DFT results

B2 HoAu, 197Au Mössbauer resonance
functional: r2SCAN meta-GGA
quadrupole splitting (QS) at the Au site: 0.00 mm/s